DFT results

| formula | space group | case | functional | remark | surface formation energy [J m⁻²] |
|---|---|---|---|---|---|
| AlMoTi$_2$ | I4/mmm | (114) surface | r2SCAN | - | 2.3 |
| Al$_2$GaIn$_2$Sb$_5$ | Imm2 | (100) surface, 9.1 Å slab | PBE | - | 0.4 |
| TiHfS$_4$ | Pc | (010) surface, 18.6 Å slab | revPBE | doubtful: it includes the strain energy of another functional's geometry | 0.6 |
| GeSi2C2Sn | P3m1 | (11-20) surface, 7.0 Å film | PET-OMAD-S (machine-learned potential) | - | 1.1 |